First-principles data

rhombohedral Pb2HfTiO6 (space group R3) by r²SCAN with the gap of HSE06, with independent particles → imaginary part of the film's refractive index at 532 nm 0.00, thin-film refractive index (n) at λ = 532 nm 2.23